{"compound": "Mg2Pt2Sn", "space_group": "Immm, #71", "method": "r2SCAN", "remark": "metallic, and in good metals electrons carry most of the heat", "B/G ratio": 3.03, "P-wave velocity VP [km s⁻¹]": 3.96, "shear sound velocity [km s⁻¹]": 1.90, "mean acoustic wave velocity [km s⁻¹]": 2.13, "θ_Debye [K]": 239, "minimum phonon thermal conductivity [W/(m·K)]": 0.61}
{"compound": "Mn6RuIr", "space_group": "P4/m, #83", "method": "r2SCAN", "remark": "metallic, and in good metals electrons carry most of the heat", "B/G ratio": 1.69, "P-wave velocity VP [km s⁻¹]": 5.03, "shear sound velocity [km s⁻¹]": 2.89, "mean acoustic wave velocity [km s⁻¹]": 3.21, "θ_Debye [K]": 399, "minimum phonon thermal conductivity [W/(m·K)]": 1.0}
{"compound": "C7H5Cl2O2Re", "space_group": "P2_1/m, #11", "method": "r2SCAN+rVV10", "B/G ratio": 2.10, "P-wave velocity VP [km s⁻¹]": 2.62, "shear sound velocity [km s⁻¹]": 1.42, "mean acoustic wave velocity [km s⁻¹]": 1.58, "θ_Debye [K]": 203, "minimum phonon thermal conductivity [W/(m·K)]": 0.56}
{"compound": "YFe2Al2B", "space_group": "P4/mmm, #123", "method": "r2SCAN", "remark": "metallic, and in good metals electrons carry most of the heat", "B/G ratio": 1.23, "P-wave velocity VP [km s⁻¹]": 6.70, "shear sound velocity [km s⁻¹]": 4.19, "mean acoustic wave velocity [km s⁻¹]": 4.61, "θ_Debye [K]": 561, "minimum phonon thermal conductivity [W/(m·K)]": 1.4}
{"compound": "Ca2Cu5Zn4", "space_group": "Fmmm, #69", "method": "r2SCAN", "remark": "metallic, and in good metals electrons carry most of the heat", "B/G ratio": 2.52, "P-wave velocity VP [km s⁻¹]": 4.49, "shear sound velocity [km s⁻¹]": 2.29, "mean acoustic wave velocity [km s⁻¹]": 2.56, "θ_Debye [K]": 299, "minimum phonon thermal conductivity [W/(m·K)]": 0.77}
{"compound": "ScAgGe2", "space_group": "P4/mmm", "method": "r2SCAN", "remark": "metallic, and in good metals electrons carry most of the heat", "B/G ratio": 3.84, "P-wave velocity VP [km s⁻¹]": 4.23, "shear sound velocity [km s⁻¹]": 1.86, "mean acoustic wave velocity [km s⁻¹]": 2.10, "θ_Debye [K]": 239, "minimum phonon thermal conductivity [W/(m·K)]": 0.65}
{"compound": "olivine LiScGeO4", "method": "r2SCAN", "B/G ratio": 1.66, "P-wave velocity VP [km s⁻¹]": 6.89, "shear sound velocity [km s⁻¹]": 3.98, "mean acoustic wave velocity [km s⁻¹]": 4.42, "θ_Debye [K]": 586, "minimum phonon thermal conductivity [W/(m·K)]": 1.6}
{"compound": "SrCa2(TeO3)3", "space_group": "P2_1, #4", "method": "r2SCAN", "B/G ratio": 1.60, "P-wave velocity VP [km s⁻¹]": 3.51, "shear sound velocity [km s⁻¹]": 2.05, "mean acoustic wave velocity [km s⁻¹]": 2.27, "θ_Debye [K]": 260, "minimum phonon thermal conductivity [W/(m·K)]": 0.62}
{"compound": "EuMgNiH4", "space_group": "P213", "method": "r2SCAN", "B/G ratio": 1.61, "P-wave velocity VP [km s⁻¹]": 4.41, "shear sound velocity [km s⁻¹]": 2.57, "mean acoustic wave velocity [km s⁻¹]": 2.85, "θ_Debye [K]": 381, "minimum phonon thermal conductivity [W/(m·K)]": 1.1}
{"compound": "V4Mo4Cr", "space_group": "I4/mmm", "method": "r2SCAN", "remark": "metallic, and in good metals electrons carry most of the heat", "B/G ratio": 2.38, "P-wave velocity VP [km s⁻¹]": 6.28, "shear sound velocity [km s⁻¹]": 3.26, "mean acoustic wave velocity [km s⁻¹]": 3.65, "θ_Debye [K]": 449, "minimum phonon thermal conductivity [W/(m·K)]": 1.2}
{"compound": "CdV2O6", "space_group": "C2/m, #12", "method": "r2SCAN", "B/G ratio": 1.35, "P-wave velocity VP [km s⁻¹]": 4.29, "shear sound velocity [km s⁻¹]": 2.62, "mean acoustic wave velocity [km s⁻¹]": 2.90, "θ_Debye [K]": 361, "minimum phonon thermal conductivity [W/(m·K)]": 0.93}
{"compound": "Sr2PtHfO6", "space_group": "Fm-3m", "method": "r2SCAN", "B/G ratio": 1.91, "P-wave velocity VP [km s⁻¹]": 6.19, "shear sound velocity [km s⁻¹]": 3.44, "mean acoustic wave velocity [km s⁻¹]": 3.83, "θ_Debye [K]": 484, "minimum phonon thermal conductivity [W/(m·K)]": 1.3}
{"compound": "Ca3Cu2Sn4", "space_group": "C2/m", "method": "r2SCAN", "remark": "metallic, and in good metals electrons carry most of the heat", "B/G ratio": 1.98, "P-wave velocity VP [km s⁻¹]": 4.04, "shear sound velocity [km s⁻¹]": 2.22, "mean acoustic wave velocity [km s⁻¹]": 2.47, "θ_Debye [K]": 254, "minimum phonon thermal conductivity [W/(m·K)]": 0.56}
{"compound": "HfCuAl", "space_group": "P-62m", "method": "r2SCAN", "remark": "metallic, and in good metals electrons carry most of the heat", "B/G ratio": 1.61, "P-wave velocity VP [km s⁻¹]": 5.29, "shear sound velocity [km s⁻¹]": 3.08, "mean acoustic wave velocity [km s⁻¹]": 3.42, "θ_Debye [K]": 403, "minimum phonon thermal conductivity [W/(m·K)]": 1.0}
{"compound": "Hf2Se3", "space_group": "P2_1/m, #11", "method": "r2SCAN", "remark": "metallic, and in good metals electrons carry most of the heat", "B/G ratio": 1.66, "P-wave velocity VP [km s⁻¹]": 3.59, "shear sound velocity [km s⁻¹]": 2.07, "mean acoustic wave velocity [km s⁻¹]": 2.30, "θ_Debye [K]": 240, "minimum phonon thermal conductivity [W/(m·K)]": 0.53}
{"compound": "Hf4IrGa3", "space_group": "Pmm2, #25", "method": "r2SCAN", "remark": "metallic, and in good metals electrons carry most of the heat", "B/G ratio": 2.15, "P-wave velocity VP [km s⁻¹]": 4.35, "shear sound velocity [km s⁻¹]": 2.33, "mean acoustic wave velocity [km s⁻¹]": 2.60, "θ_Debye [K]": 293, "minimum phonon thermal conductivity [W/(m·K)]": 0.72}
{"compound": "Sc6RhSb2", "space_group": "P-62m, #189", "method": "r2SCAN", "remark": "metallic, and in good metals electrons carry most of the heat", "B/G ratio": 1.82, "P-wave velocity VP [km s⁻¹]": 5.25, "shear sound velocity [km s⁻¹]": 2.96, "mean acoustic wave velocity [km s⁻¹]": 3.29, "θ_Debye [K]": 348, "minimum phonon thermal conductivity [W/(m·K)]": 0.78}
{"compound": "Th7Ni3", "space_group": "P6_3mc, #186", "method": "r2SCAN", "remark": "metallic, and in good metals electrons carry most of the heat", "B/G ratio": 2.62, "P-wave velocity VP [km s⁻¹]": 3.12, "shear sound velocity [km s⁻¹]": 1.57, "mean acoustic wave velocity [km s⁻¹]": 1.76, "θ_Debye [K]": 177, "minimum phonon thermal conductivity [W/(m·K)]": 0.40}
{"compound": "Na2Fe3(PO4)3", "space_group": "C2/c, #15", "method": "r2SCAN+U", "B/G ratio": 2.91, "P-wave velocity VP [km s⁻¹]": 6.72, "shear sound velocity [km s⁻¹]": 3.26, "mean acoustic wave velocity [km s⁻¹]": 3.67, "θ_Debye [K]": 491, "minimum phonon thermal conductivity [W/(m·K)]": 1.5}
{"compound": "UPt", "space_group": "Cmcm, #63", "method": "r2SCAN", "remark": "metallic, and in good metals electrons carry most of the heat", "B/G ratio": 3.81, "P-wave velocity VP [km s⁻¹]": 3.16, "shear sound velocity [km s⁻¹]": 1.40, "mean acoustic wave velocity [km s⁻¹]": 1.58, "θ_Debye [K]": 165, "minimum phonon thermal conductivity [W/(m·K)]": 0.41}
{"compound": "SrTaGe3", "space_group": "P63/mmc", "method": "r2SCAN", "remark": "metallic, and in good metals electrons carry most of the heat", "B/G ratio": 1.48, "P-wave velocity VP [km s⁻¹]": 4.83, "shear sound velocity [km s⁻¹]": 2.88, "mean acoustic wave velocity [km s⁻¹]": 3.19, "θ_Debye [K]": 344, "minimum phonon thermal conductivity [W/(m·K)]": 0.77}
{"compound": "SmRh4B4", "space_group": "P4_2/nmc, #137", "method": "r2SCAN", "remark": "metallic, and in good metals electrons carry most of the heat", "B/G ratio": 2.33, "P-wave velocity VP [km s⁻¹]": 6.31, "shear sound velocity [km s⁻¹]": 3.30, "mean acoustic wave velocity [km s⁻¹]": 3.69, "θ_Debye [K]": 483, "minimum phonon thermal conductivity [W/(m·K)]": 1.4}
{"compound": "Sr3Hg2", "space_group": "P4/mbm", "method": "r2SCAN", "remark": "metallic, and in good metals electrons carry most of the heat", "B/G ratio": 3.19, "P-wave velocity VP [km s⁻¹]": 2.44, "shear sound velocity [km s⁻¹]": 1.15, "mean acoustic wave velocity [km s⁻¹]": 1.29, "θ_Debye [K]": 116, "minimum phonon thermal conductivity [W/(m·K)]": 0.24}
{"compound": "NiAsO4", "space_group": "I41md", "method": "r2SCAN+U", "B/G ratio": 2.02, "P-wave velocity VP [km s⁻¹]": 7.34, "shear sound velocity [km s⁻¹]": 4.01, "mean acoustic wave velocity [km s⁻¹]": 4.47, "θ_Debye [K]": 632, "minimum phonon thermal conductivity [W/(m·K)]": 1.9}